DFT results

Q: What does r2SCAN+rVV10 with HSE06 band edges give for 1L-MgI₂/1L-ZrNCl?
A: The band offset CBM(MgI₂) − CBM(ZrNCl) is 2.06 eV.

Task: estimate the r2SCAN result for TiNi₂Ir (#123).
Answer: magnetic polarization J 0.15 T and spin polarization at the Fermi level -56 %

Task: estimate the r2SCAN result for Gd(TeO₃)F (#11).
Answer: Bader volume averaged over Gd sites 14.5 Å³, Bader volume averaged over Te sites 24.6 Å³, Bader volume averaged over O sites 17.4 Å³ and Bader volume averaged over F sites 18.7 Å³

Q: What does r2SCAN give for Mg₃Rh₅B₂ (#127)?
A: The ε_1 at 633 nm is -1.8 and the imaginary dielectric function ε_2(633 nm) is 14.

Task: estimate the r2SCAN+rVV10 result for C2/c CaAl₄O₇(100)/F4̄3m GaAs(100).
Answer: interfacial work of separation 0.715 J m⁻², closest atomic contact across the interface 1.85 Å and interfacial dipole -1.21 eV

Task: estimate the r2SCAN result for colquiriite-type LiCaGaF₆ (for T = 300 K).
Answer: frequency ω at which the normalized cumulative κ_L reaches 50% 62 cm⁻¹ and frequency ω at which the normalized cumulative κ_L reaches 90% 170 cm⁻¹

Q: What does r2SCAN+rVV10 give for Pmmn Cu₃Sn(001)/P4/mmm Sr₂Nb₅O₉(001)?
A: The interfacial work of separation is 1.25 J m⁻², the closest atomic contact across the interface is 2.34 Å and the contact potential difference Φ(Cu₃Sn) − Φ(Sr₂Nb₅O₉) is 3.65 eV.

Task: estimate the r2SCAN result for CuMgZn₂Se₄ (#121).
Answer: average frequency weighted by the Cu partial VDOS 137 cm⁻¹, average frequency weighted by the Mg partial VDOS 242 cm⁻¹, average frequency weighted by the Zn partial VDOS 140 cm⁻¹ and average frequency weighted by the Se partial VDOS 147 cm⁻¹

Q: What does r2SCAN+D3(BJ)+SOC give for the (001) LaRhSi surface (#198) (12.7 Å slab)?
A: The surface energy per unit area is 1.70 J m⁻².

Task: estimate the HSE06 result for tetragonal LaVO₄ (#141).
Answer: electronic dielectric constant 3.70, refractive index 1.92, birefringence 0.194, below-gap reflectance 0.100 and clamped-ion polarisability 10.3 Å³ per formula unit

Q: What does r2SCAN give for Ta4Fe3 (I4/mmm)?
A: The E_form is -0.04 eV/atom.

Q: What does r2SCAN give for the (010) Bi₂W₂O₉ surface (#60) (top layer 2 O, then 4 O)?
A: The isotropic surface stress f (tensile positive) is 0.3 N/m.

Task: estimate the RPBE result for the (100) Ta₂Ga₅Al surface (#4) (remark: on (100), C next to Ta, H to Ga and Ta).
Answer: RPBE dissociative adsorption energy of CH₄ (adjacent fragments) 0.63 eV

Q: What does r2SCAN give for RbIn(SeO₃)₂ (#62) (for T = 300 K)?
A: The median group speed of heat-carrying modes in the direction of best heat conduction is 1.7 km s⁻¹ and the τ_median of heat carriers along the axis of largest κ is 3.9 ps.

Q: What does r2SCAN+U give for Sr₂YCu₂AlO₇ (#46)?
A: The ΔE_hull is 6 meV atom⁻¹ and the density is 5.30 g cm⁻³.

Task: estimate the r2SCAN+rVV10 result for Tl₂SrNpS₄ (#10).
Answer: main component V_zz of the EFG tensor at Sr 3.69 ×10²¹ V/m², asymmetry parameter η of the Sr EFG tensor 0.72, Sr quadrupolar coupling magnitude 27.2 MHz and highest ν_NQR(Sr) 4.34 MHz

Task: estimate the PBEsol result for CdGaSbTe (#160).
Answer: bulk modulus B 46 GPa

Task: estimate the r2SCAN result for Sc6GaSb2 (P-62m).
Answer: magnetic ordering temperature in the mean-field approximation 869 K, Curie–Weiss θ 844 K and magnon band width 897 meV

Task: estimate the HSE06 result for interstitial Ru (Ruᵢ) diffusion in zinc blende ZnS (2+ charge state) (remark: If the spin changes on the way, to 2 unpaired electrons, the barrier in r2SCAN in the smaller cell could be as low as 1.80 eV; If the spin changes on the way, to 4 unpaired electrons, the barrier in r2SCAN could be as low as 1.71 eV; If the spin changes on the way, to 4 unpaired electrons, the barrier in HSE06 could be as low as 1.87 eV; this method missed its lab check).
Answer: activation energy for 3D migration 2.46 eV

Q: What does r2SCAN+U give for Sr₃FeScO₆ (#167)?
A: The bulk/shear modulus ratio is 1.72, the v_l is 6.41 km s⁻¹, the transverse sound velocity is 3.67 km s⁻¹, the Debye velocity is 4.08 km s⁻¹, the T_D is 507 K and the κ_L,min is 1.3 W m⁻¹ K⁻¹.

Q: What does r2SCAN give for Mg₄AuSn₃ (#123)?
A: The ħω_p (intraband, unscreened) is 8.79 eV, the smallest principal Drude plasma energy ħω_p is 6.13 eV, the lowest plasmon energy ħω_pl is 12.78 eV, the LSPR quality factor −ε′/ε″ (λ = 633 nm) is 1.6, the solar energy absorption of an opaque layer is 17 % and the visible light transmission (VLT) through a 10 nm film is 22 %.

Q: What does r2SCAN give for Rb₂YOsO₆ (#225)?
A: The magnetization M is 0.00 μ_B/atom.

Task: estimate the r2SCAN result for Ca3UO6 (R-3).
Answer: hole effective mass in the ab plane 4.0 m₀ and hole eff. mass (c direction) 6.8 m₀

Task: estimate the r2SCAN+rVV10 result for Y8PdS3 (P63mc).
Answer: mean atomic volume 26.8 Å³/atom

Task: estimate the PET-MAD-S 1.6 (machine-learned potential) result for YScSb (#129).
Answer: E_form -1.01 eV/atom

Q: What does r2SCAN give for CuS2 (R-3m)?
A: The ε_1 at 633 nm is -3.3 and the imaginary dielectric function ε_2(633 nm) is 3.0.

Task: estimate the r2SCAN+rVV10 result for Cu₂CdSnTe₂S₂ (#42).
Answer: bulk/shear modulus ratio 2.87, v_l 3.98 km s⁻¹, transverse sound velocity 1.94 km s⁻¹, Debye velocity 2.18 km s⁻¹, T_D 222 K and κ_L,min 0.51 W m⁻¹ K⁻¹

Task: estimate the r2SCAN result for TiIrPt₂ (#123).
Answer: Ti 3d electron count per atom (filled states) 2.8, DOS-weighted average of E − E_F over occupied Ti 3d states -3.14 eV, Ir 5d electron count per atom (filled states) 8.0, DOS-weighted average of E − E_F over occupied Ir 5d states -3.25 eV, Pt 5d electron count per atom (filled states) 8.9 and DOS-weighted average of E − E_F over occupied Pt 5d states -4.26 eV

Task: estimate the HSE06+D3 result for SiHBr₃ (#173) (at a pressure of 4 GPa).
Answer: calculated smallest valence-to-conduction band gap at the same k-point 5.653 eV

Task: estimate the r2SCAN with HSE06 band edges result for O vacancy in LaY7O12 (C2/c) (site 8f at 0.13 0.36 0.03).
Answer: trap level E_t − E_v (-2/-1) 5.34 eV and trap depth E_c − E_t (-2/-1) 0.23 eV

Q: What does r2SCAN give for Li₂MoO₃(TeO₃) (#14)?
A: The √⟨u_a²⟩ of Te at 298 K is 0.074 Å, the square root of the b-axis mean-square displacement of Te at 298 K is 0.084 Å, the rms thermal displacement of Te atoms parallel to c at 298 K is 0.084 Å, the √⟨u_a²⟩ of O at 298 K is 0.100 Å, the square root of the b-axis mean-square displacement of O at 298 K is 0.109 Å and the rms thermal displacement of O atoms parallel to c at 298 K is 0.105 Å.

Q: What does r2SCAN+D3(BJ)-ATM give for K₃Ta₂BiO₉ (#164)?
A: The lowest Γ-point phonon frequency excluding acoustic modes (imaginary reported as negative) is 137.1 cm⁻¹, the direction-averaged optical dielectric constant is 4.921, the n_avg (long-wavelength limit, mean over directions) is 2.218 and the birefringence (n_e − n_o) is -0.008.